Formula	Space group	Case	Method	Result
Mg<sub>2</sub>PN<sub>3</sub>	No. 36	neutral vacancy on the magnesium sublattice (V<sub>Mg</sub>), at the Mg-rich extreme	r2SCAN meta-GGA	formation energy before geometry optimization 6.93 eV
D03 Mg<sub>3</sub>La	-	neutral vacancy on the lanthanum sublattice (V<sub>La</sub>), at the La-rich extreme	r2SCAN meta-GGA	formation energy before geometry optimization 1.93 eV
ScGeTaO<sub>6</sub>	No. 102	neutral vacancy on the oxygen sublattice (V<sub>O</sub>), O-rich chemical potential, lattice site 4c, frac. coords. [0.2, 0.2, 0.18]	r2SCAN meta-GGA	formation energy before geometry optimization 6.17 eV; total magnetic moment change ΔM 0.0 μ_B
Pt<sub>3</sub>ZnO<sub>6</sub>	No. 65	neutral vacancy on the oxygen sublattice (V<sub>O</sub>), Wyckoff position 8p (0.21, 0.37, 0), O-rich conditions	r2SCAN meta-GGA	formation energy before geometry optimization 3.35 eV; total magnetic moment change ΔM 0.0 μ_B
Be5Te3Se2	I-4m2	neutral Te vacancy, site 2c at 0 0.5 0.25, Te-rich	r2SCAN meta-GGA	formation energy before geometry optimization 4.70 eV; total magnetic moment change ΔM 0.0 μ_B
Al<sub>2</sub>Ca<sub>3</sub>Ge<sub>2</sub>	No. 71	neutral vacancy on the calcium sublattice (V<sub>Ca</sub>), 4j site at (0.5, 0, 0.19), Ca-rich conditions	r2SCAN meta-GGA	formation energy before geometry optimization 2.61 eV
BaZrO3	I4/mcm	neutral Ba vacancy, Ba-rich	r2SCAN meta-GGA	formation energy before geometry optimization 10.43 eV; total magnetic moment change ΔM 1.9 μ_B
CdPdEu	No. 62	neutral vacancy on the europium sublattice (V<sub>Eu</sub>), at the Eu-rich extreme	r2SCAN meta-GGA	formation energy before geometry optimization 2.83 eV; total magnetic moment change ΔM -7.3 μ_B
Gd2TiO5	Pnma	neutral Gd vacancy, site 4c at 0.11 0.25 0.22, Gd-rich	r2SCAN meta-GGA	formation energy before geometry optimization 15.61 eV; total magnetic moment change ΔM 6 μ_B
Al<sub>3</sub>AcSrO<sub>7</sub>	No. 35	neutral vacancy on the aluminum sublattice (V<sub>Al</sub>), 4e site (0, 0.14, 0.53), under Al-rich conditions	r2SCAN meta-GGA	formation energy before geometry optimization 13.39 eV; total magnetic moment change ΔM 1 μ_B
Zn<sub>2</sub>Rh<sub>7</sub>La<sub>3</sub>	No. 166	neutral vacancy on the zinc sublattice (V<sub>Zn</sub>), at the Zn-rich extreme	r2SCAN meta-GGA	formation energy before geometry optimization 2.05 eV; total magnetic moment change ΔM 0.0 μ_B
α-SrSiO3	C2/c	neutral Sr vacancy, site 4c at 0.25 0.25 0, Sr-rich	r2SCAN meta-GGA	formation energy before geometry optimization 12.23 eV; total magnetic moment change ΔM 2 μ_B